According to HSE, SrZn(CO3)2 in R-3 has a total spin moment of 0.00 μB per formula unit.
At the r²SCAN level, orthorhombic BaLaCrO4 in Cmcm, orthorhombic shows a total spin moment of 0.00 μB per formula unit.
According to r²SCAN+rVV10, triclinic Rb2Ni2UTe4 in P-1, triclinic has a total spin moment of 0.00 μB per formula unit.
At the r²SCAN+rVV10 level, tetragonal Hg3I in I4/mmm, tetragonal shows a total spin moment of 0.00 μB per formula unit.
According to r²SCAN, cubic Ag4Ru6O19 in I23, cubic has a total spin moment of 1.32 μB per formula unit.
At the AM05 level, orthorhombic PbFeO(BO3) in Pnma, orthorhombic (remark: in its own antiferromagnetic order) shows a total spin moment of 0.00 μB per formula unit.
At the r²SCAN level, tetragonal YFe2Ge2 in I4/mmm, tetragonal shows a total spin moment of 5.29 μB per formula unit.
According to r²SCAN, TaW2Pd in P4/nmm has a total spin moment of 0.00 μB per formula unit.
At the r²SCAN+U level, monoclinic AlRuVO5 in Cc, monoclinic shows a total spin moment of 0.00 μB per formula unit.
At the r²SCAN+rVV10 level, monoclinic Li3MgGa4O7N in Cm, monoclinic shows a total spin moment of 0.00 μB per formula unit.
At the r²SCAN level, hexagonal SrNiH3 in P6_3/mmc, hexagonal (remark: the magnetic order is undecided) shows a total spin moment of 0.00 μB per formula unit.
According to r²SCAN+rVV10, YRhOsS5 in Pca21 has a total spin moment of 0.00 μB per formula unit.
According to HSE, Co2Ag2Ir3 in Cm (remark: doubtful: it relaxed to a cell whose proportions differ from the given one's by over 8%; another spin order may be lower) has a total spin moment of 6.16 μB per formula unit.
At the r²SCAN level, orthorhombic Na2Au3In in Pmna, orthorhombic shows a total spin moment of 0.00 μB per formula unit.
According to r²SCAN+rVV10, tetragonal Ca2HgZnS4 in I-42m, tetragonal has a total spin moment of 0.00 μB per formula unit.
At the r²SCAN level, K2AsS3 in C2/m shows a total spin moment of 0.00 μB per formula unit.
According to WC, tetragonal Fe2RuIn3 in P4/mmm, tetragonal (remark: another spin order may be lower) has a total spin moment of 3.83 μB per formula unit.
According to RPBE, LaFeO3 in R-3c (remark: other calculations of this phase find no net moment) has a total spin moment of 3.22 μB per formula unit.
According to r²SCAN+U, monoclinic Mn5Ti3Ge2O20 in P2/m, monoclinic has a total spin moment of 0.00 μB per formula unit.
At the r²SCAN level, monoclinic V2ZnSi3 in C2, monoclinic (remark: the magnetic order is undecided) shows a total spin moment of 0.00 μB per formula unit.
At the HLE17 level, trigonal Ca2CoZnO2Se2 in P3m1, trigonal (remark: not the ground state) shows a total spin moment of 3.00 μB per formula unit.
According to r²SCAN, tetragonal MnFePt6 in P4/mmm, tetragonal has a total spin moment of 9.93 μB per formula unit.
According to r²SCAN, rhombohedral Pt2Te3 in R-3c, rhombohedral has a total spin moment of 0.00 μB per formula unit.
At the r²SCAN+rVV10 level, orthorhombic SrCr2Te4 in Imma, orthorhombic shows a total spin moment of 6.00 μB per formula unit.
At the r²SCAN+rVV10 level, trigonal Ca3ZrSe4 in P3m1, trigonal shows a total spin moment of 0.00 μB per formula unit.
According to GGA-PBE, hexagonal Co2AgCu in P-6m2, hexagonal (remark: doubtful; another spin order may be lower) has a total spin moment of 3.40 μB per formula unit.
According to r²SCAN+rVV10, KNaReH9 in P-62m has a total spin moment of 0.00 μB per formula unit.
At the WC level, TiCo2Ga in Fm-3m shows a total spin moment of 0.97 μB per formula unit.
According to r²SCAN, cubic Nb6FeCo in Pm-3, cubic has a total spin moment of 0.00 μB per formula unit.
At the r²SCAN+rVV10 level, triclinic MgPtMoO6 in P-1, triclinic shows a total spin moment of 0.00 μB per formula unit.
According to r²SCAN+rVV10, WSe2 in C2/m has a total spin moment of 0.00 μB per formula unit.
According to r²SCANh, LuBO3 in Cmc21 has a total spin moment of 0.00 μB per formula unit.